Simulation summary

Bi2MoO6(100) surface (Pca21), terminated by O (out of 3 O), with 2 O (out of 3 O) and O beneath | r²SCAN | O surface-atom displacement along the outward normal, referenced to the slab center -0.23 Å